First-principles data

compound; symmetry; method; result
O13Te5Yb2; P-1; r2SCAN+rVV10; "n(Te 5p) per atom summed over filled states 1.9; VBM-referenced center of mass of the occupied Te 5p partial DOS -4.33 eV; n(O 2p) per atom summed over filled states 5.0; VBM-referenced center of mass of the occupied O 2p partial DOS -2.78 eV"
Ag2AlLa6; Immm; DFT-r2SCAN; "n(La 5d) per atom summed over filled states 2.2; E_F-referenced center of mass of the occupied La 5d partial DOS -1.20 eV; n(La 4f) per atom summed over filled states 0.1; E_F-referenced center of mass of the occupied La 4f partial DOS -0.94 eV; n(Ag 4d) per atom summed over filled states 9.7; E_F-referenced center of mass of the occupied Ag 4d partial DOS -5.27 eV"
MoSi2-type Al2Os; -; DFT-r2SCAN; "n(Os 5d) per atom summed over filled states 7.3; VBM-referenced center of mass of the occupied Os 5d partial DOS -3.13 eV; n(Al 3p) per atom summed over filled states 2.2; VBM-referenced center of mass of the occupied Al 3p partial DOS -4.57 eV"
As3Co6MgP; Amm2; DFT-r2SCAN; "n(P 3p) per atom summed over filled states 3.8; E_F-referenced center of mass of the occupied P 3p partial DOS -5.20 eV"
CsI4RbZn; P2_1/m; r2SCAN+rVV10; "n(I 5p) per atom summed over filled states 5.6; VBM-referenced center of mass of the occupied I 5p partial DOS -1.19 eV"
IrNiRhZr; Pmmm; DFT-r2SCAN; "n(Ir 5d) per atom summed over filled states 8.0; E_F-referenced center of mass of the occupied Ir 5d partial DOS -2.88 eV"
Ag2Ba3Sn2; C2/m; DFT-r2SCAN; "n(Ba 5p) per atom summed over filled states 6.0; E_F-referenced center of mass of the occupied Ba 5p partial DOS -13.93 eV; n(Ag 4d) per atom summed over filled states 9.9; E_F-referenced center of mass of the occupied Ag 4d partial DOS -4.66 eV; n(Sn 5s) per atom summed over filled states 1.7; E_F-referenced center of mass of the occupied Sn 5s partial DOS -6.75 eV"
FeMn; P-3m1; DFT-r2SCAN; "n(Mn 3d) per atom summed over filled states 5.7; E_F-referenced center of mass of the occupied Mn 3d partial DOS -2.81 eV; n(Fe 3d) per atom summed over filled states 6.7; E_F-referenced center of mass of the occupied Fe 3d partial DOS -2.96 eV"
Ta4Ni3Te16; C2/m; r2SCAN+rVV10; "n(Te 5p) per atom summed over filled states 4.2; E_F-referenced center of mass of the occupied Te 5p partial DOS -3.18 eV"
GdPt3; Pm-3m; DFT-r2SCAN; "n(Gd 5d) per atom summed over filled states 2.3; E_F-referenced center of mass of the occupied Gd 5d partial DOS -3.41 eV; n(Gd 4f) per atom summed over filled states 7.1; E_F-referenced center of mass of the occupied Gd 4f partial DOS -4.05 eV; n(Pt 5d) per atom summed over filled states 9.0; E_F-referenced center of mass of the occupied Pt 5d partial DOS -2.94 eV"
FeNpO6Rb2; Fm-3m; r2SCAN+U; "n(Np 5f) per atom summed over filled states 3.5; VBM-referenced center of mass of the occupied Np 5f partial DOS -2.29 eV; n(O 2p) per atom summed over filled states 4.8; VBM-referenced center of mass of the occupied O 2p partial DOS -2.12 eV"
GeLa2Zn2; C2/m; DFT-r2SCAN; "n(Ge 4s) per atom summed over filled states 1.5; E_F-referenced center of mass of the occupied Ge 4s partial DOS -8.56 eV; n(Ge 4p) per atom summed over filled states 3.3; E_F-referenced center of mass of the occupied Ge 4p partial DOS -2.35 eV"
AuCo4La8; C2/m; DFT-r2SCAN; "n(Au 5d) per atom summed over filled states 9.5; E_F-referenced center of mass of the occupied Au 5d partial DOS -5.24 eV"
NbFeRu2; Fm-3m; DFT-r2SCAN; "n(Nb 4d) per atom summed over filled states 4.1; E_F-referenced center of mass of the occupied Nb 4d partial DOS -3.30 eV; n(Fe 3d) per atom summed over filled states 6.3; E_F-referenced center of mass of the occupied Fe 3d partial DOS -3.98 eV; n(Ru 4d) per atom summed over filled states 7.4; E_F-referenced center of mass of the occupied Ru 4d partial DOS -2.89 eV"
Eu2LuS3; P-3m1; DFT-r2SCAN; "n(S 3p) per atom summed over filled states 4.6; E_F-referenced center of mass of the occupied S 3p partial DOS -4.91 eV"
AsIrSb; P2_1/c; DFT-r2SCAN; "n(Ir 5d) per atom summed over filled states 8.0; VBM-referenced center of mass of the occupied Ir 5d partial DOS -3.09 eV; n(Sb 5s) per atom summed over filled states 1.7; VBM-referenced center of mass of the occupied Sb 5s partial DOS -9.29 eV; n(Sb 5p) per atom summed over filled states 3.2; VBM-referenced center of mass of the occupied Sb 5p partial DOS -3.32 eV"
Mg2TiTa2N6; C2/m; DFT-r2SCAN; "n(Ti 3d) per atom summed over filled states 2.2; VBM-referenced center of mass of the occupied Ti 3d partial DOS -3.33 eV; n(Ta 5d) per atom summed over filled states 2.6; VBM-referenced center of mass of the occupied Ta 5d partial DOS -4.09 eV; n(N 2p) per atom summed over filled states 4.3; VBM-referenced center of mass of the occupied N 2p partial DOS -2.91 eV"
C22H14Br2N2; Pnc2; r2SCAN+rVV10; "n(Br 4p) per atom summed over filled states 5.0; VBM-referenced center of mass of the occupied Br 4p partial DOS -2.36 eV"
AsLaRh; I4_1md; DFT-r2SCAN; "n(La 5d) per atom summed over filled states 2.0; E_F-referenced center of mass of the occupied La 5d partial DOS -2.56 eV; n(La 4f) per atom summed over filled states 0.2; E_F-referenced center of mass of the occupied La 4f partial DOS -1.66 eV; n(Rh 4d) per atom summed over filled states 8.4; E_F-referenced center of mass of the occupied Rh 4d partial DOS -2.28 eV"
As2CSc5; Pbam; DFT-r2SCAN; "n(As 4p) per atom summed over filled states 4.1; E_F-referenced center of mass of the occupied As 4p partial DOS -3.70 eV"
Br4Cl4Ga2Mn; C2/m; r2SCAN+U+rVV10; "n(Mn 3d) per atom summed over filled states 5.2; VBM-referenced center of mass of the occupied Mn 3d partial DOS -2.89 eV; n(Ga 4s) per atom summed over filled states 0.9; VBM-referenced center of mass of the occupied Ga 4s partial DOS -7.63 eV; n(Ga 4p) per atom summed over filled states 1.6; n(Br 4p) per atom summed over filled states 5.3"
CePdTl; P-62m; DFT-r2SCAN; "n(Tl 6s) per atom summed over filled states 1.3; E_F-referenced center of mass of the occupied Tl 6s partial DOS -6.77 eV; n(Tl 6p) per atom summed over filled states 2.0; E_F-referenced center of mass of the occupied Tl 6p partial DOS -1.98 eV"
Al2CNNb4; P-3m1; DFT-r2SCAN; "n(Nb 4d) per atom summed over filled states 4.0; E_F-referenced center of mass of the occupied Nb 4d partial DOS -3.08 eV; n(Al 3p) per atom summed over filled states 2.1; E_F-referenced center of mass of the occupied Al 3p partial DOS -3.20 eV; n(C 2p) per atom summed over filled states 3.1; E_F-referenced center of mass of the occupied C 2p partial DOS -4.74 eV"
zinc borate phosphate; P-6; DFT-r2SCAN; "n(Zn 3d) per atom summed over filled states 9.9; VBM-referenced center of mass of the occupied Zn 3d partial DOS -4.24 eV; n(B 2p) per atom summed over filled states 1.0; VBM-referenced center of mass of the occupied B 2p partial DOS -4.69 eV; n(P 3p) per atom summed over filled states 1.0; VBM-referenced center of mass of the occupied P 3p partial DOS -5.40 eV"